Calculated properties

## Y3AlO (Pm-3m)
OFR2 results
volume: 20.6 Å³ per atom

## monoclinic NaLiCdO₂ (C2/m, no. 12)
DFT (PBEsol) results
mean electron effective mass: 0.31 electron masses

## Pm-3m VRh3(100) on Fm-3m MgO(100)
r2SCAN+rVV10 results
shortest distance across: 2.10 Å
interface dipole: 2.94 eV

## monoclinic HfVS₄ (C2/m, no. 12)
r2SCAN+rVV10 results
magnetisation: 0.097 T
spin polarisation at Fermi level: 97 %